Simulation summary

orthorhombic ScRuP [Pnma] was studied in r2SCAN, where its total spin moment equals 0.00 μB per formula unit.
MnBr2 [P-3m1] was studied in revTPSS (remark: it relaxed far from the starting structure; in its own antiferromagnetic order), where its total spin moment equals 0.00 μB per formula unit.
Within r2SCAN+rVV10, orthorhombic Ba₂GeO₄ (barium orthogermanate) [Pna2₁] is found to have a total spin moment of 0.00 μB per formula unit.
Within rSCAN, trigonal CoNi₂Cu [P3m1] (remark: another spin order may be lower) is found to have a total spin moment of 3.02 μB per formula unit.
tetragonal Cs₂Ba₄CuZn₄Ge₅Si₂₄ [I4̄] was studied in r2SCAN, where its total spin moment equals 0.00 μB per formula unit.
cubic LiTbNiSn [F4̄3m] was studied in HSE06 (remark: another spin order may be lower), where its total spin moment equals 6.0 μB per formula unit.
monoclinic Lu₄Ni [P2₁/c] was studied in PBE, where its total spin moment equals 0.00 μB per formula unit.
Within r2SCAN, TbCuAs2 [P4/nmm] (remark: 4f moments left out) is found to have a total spin moment of 0.00 μB per formula unit.
hexagonal TiMnIr₆ [P6̄m2] was studied in LDA (remark: another spin order may be lower), where its total spin moment equals 0.87 μB per formula unit.
Within r2SCAN+rVV10, rhombohedral Pd₄Sb₃Te₅ [R3] is found to have a total spin moment of 0.00 μB per formula unit.
Within r2SCAN, rhombohedral NaRuO₃ [R3̄c] (remark: not the ground state; doubtful) is found to have a total spin moment of 2.07 μB per formula unit.
Within r2SCAN+rVV10, cubic CsInI₃ [Pm3̄m] is found to have a total spin moment of 0.00 μB per formula unit.
Within LDA (VWN), tetragonal NdSCl [P4/nmm] (remark: another spin order may be lower) is found to have a total spin moment of 3.0 μB per formula unit.
Within r2SCAN, rhombohedral Hf₃ZrC₃N [R3m] is found to have a total spin moment of 0.00 μB per formula unit.
Within HSE06, triclinic Zn₈P₂SeS₃Br₂ [P1] is found to have a total spin moment of 0.00 μB per formula unit.
orthorhombic CaCu₃Zn₂ [Cccm] was studied in r2SCAN, where its total spin moment equals 0.00 μB per formula unit.